Simulation summary

Q: What does PET-OMat-S (machine-learned potential) give for LiCuIn2Se4 [I-42m]?
A: The bulk elastic modulus is 41 GPa.

Task: estimate the DFT-PBEsol result for GaMoO4 [#65].
Answer: bulk elastic modulus 229 GPa

Q: What does r2SCAN+U give for Mn5SiO12 [#65]?
A: The bulk elastic modulus is 257 GPa.

Task: estimate the DFT (r2SCAN) result for Pt2AuGa [P4/mmm].
Answer: bulk elastic modulus 199 GPa